DFT results

crystal  symmetry  theory  remark  total magnetic moment per formula unit [μB]
Th2Mg2C3  I213  r²SCAN+rVV10  -  0.00
InGaAsP  R3m, #160  r²SCAN+rVV10  -  0.00
V2O3F  Amm2, #38  r²SCANh  -  3.0
inverse Heusler Mn2CoGe  F-43m, #216  LDA  -  3.00
ThNiGe  P6_3/mmc, #194  r2SCAN  -  0.00
CdSnGeAsP  P1  HSE06  -  0.00
CsNa2NiF5  P4/mbm, #127  r2SCAN  another spin order may be lower  2.00
manganese distannide  I4/mcm, #140  rev-vdW-DF2  in its own antiferromagnetic order  0.00
Li2CaO2  P-3m1, #164  r2SCAN  -  0.00
Co2Pt2Ni3  C2/m, #12  PBEsol+SOC  -  6.10
KLiFe2O4  P6_322, #182  r2SCAN  -  0.00
CdInPS  Pmm2, #25  r2SCAN  -  0.00
K3BiO4  Pmn2_1, #31  PBE  -  0.00
MgMn2S4  Fd-3m  r²SCAN+rVV10  another spin order may be lower  5.15
FeCr2Cl6  Pnnm, #58  r²SCAN+U  -  4.00
CoPdAu2In  P3m1  HISS  -  0.00
CrMnRh6  P-6m2, #187  r2SCAN  -  0.00
Ti3RuAg4  P4/mmm, #123  vdW-DF-cx  another spin order may be lower  0.70
Sr2Ni16Al  R3m, #160  r2SCAN  -  7.91
PbMg(CO3)2  R32, #155  r2SCAN  -  0.00
Sr4IrO6  R-3c, #167  optB88-vdW  doubtful: the smearing may have much effect on the result  0.46
ZnCrTeO6  P-31c, #163  r2SCAN  -  2.00
Cs2MnRhH6  P-3m1, #164  r2SCAN  -  0.99
Rb2AgScF6  R-3, #148  r²SCAN+rVV10  -  0.00
CrHfO5  P4/n  r²SCAN+rVV10  -  0.00
NiMnS2  R-3m, #166  r²SCAN+rVV10  -  3.0
EuGe2-type strontium digermanide  -  rev-vdW-DF2  -  0.00
Ag4Cd3Zn  P4/mmm  r2SCAN  -  0.00
FrCs2Bi  Fm-3m, #225  r²SCAN+rVV10  -  0.00
Td-tantalum iridium telluride  -  r²SCAN+D4  -  0.00
L12 FeCu3  -  HSE12  not the ground state  3.25
CoRhAs  F-43m  r2SCAN  -  0.00